Computed values

crystal & space group & functional & bulk modulus [GPa] \\
\hline
tetragonal ScHfZnIn & P4mm, no. 99 & r2SCAN & 94 \\